1. Ag8AuZn2 (space group C2/m): r2SCAN ΔE_hull 21 meV per atom, cohesion energy 2.70 eV atom⁻¹, total density of states (TDOS) at EF 0.25 per eV per atom, unrenormalized Sommerfeld coefficient γ0 6.4 mJ/(mol K²), crystallographic density Dx 10.75 g/cm³, heat of formation with spin-orbit effects included -0.038 eV atom⁻¹
2. a-Ti22.9Ta8.9O68.2: r2SCAN+rVV10 (remark: a learned potential made the glass) vibrational entropy (300 K) 2.16 k_B per atom, zero-point energy 73.9 meV per atom
3. 1T-VTe2 (space group P-3m1): PBEsol+DMFT coefficient of the T-linear term in the electronic heat capacity 18.210 mJ/(mol K²)
4. Ti6ZnSb2 (space group P-62m): r2SCAN ΔE_hull 34 meV per atom, cohesion energy 4.27 eV atom⁻¹, total density of states (TDOS) at EF 0.67 per eV per atom, unrenormalized Sommerfeld coefficient γ0 14.22 mJ/(mol K²), crystallographic density Dx 6.13 g/cm³, heat of formation with spin-orbit effects included -0.416 eV atom⁻¹
5. Zr2VS4Se2 (space group P3m1), at 6 GPa: PBEsol+DMFT coefficient of the T-linear term in the electronic heat capacity 14.796 mJ/(mol K²)
6. Sc4Bi3Se (space group P4/mmm), element: Se: r2SCAN+rVV10, harmonic band-edge frequency ratio f_upper/f_lower of the first phononic bandgap calculated with r2SCAN (1 if no gap exists) 1.09, zero-point energy (r2SCAN) 25.0 meV per atom, r²SCAN-calculated S_vib at 298 K 315.2 J/(mol K), r2SCAN Se-projected mean phonon frequency ⟨ω⟩ 125 cm⁻¹, r²SCAN average force constant of selenium 80 N/m, square root of the one-axis MSD of selenium atoms at 0 K calculated with the r²SCAN functional 0.0439 angstrom
7. ScZrPt2Sn2 (space group R3m): r2SCAN ΔE_hull 9 meV per atom, cohesion energy 5.72 eV atom⁻¹, total density of states (TDOS) at EF 0.53 per eV per atom, unrenormalized Sommerfeld coefficient γ0 7.50 mJ/(mol K²), crystallographic density Dx 9.76 g/cm³, heat of formation with spin-orbit effects included -1.118 eV atom⁻¹
8. Sc2Fe3Si5 (space group P4/mnc): r2SCAN ΔE_hull 0.0 meV per atom, cohesion energy 5.09 eV atom⁻¹, total density of states (TDOS) at EF 0.36 per eV per atom, unrenormalized Sommerfeld coefficient γ0 8.4 mJ/(mol K²), crystallographic density Dx 4.95 g/cm³; vs experiment: density 4.82 g/cm³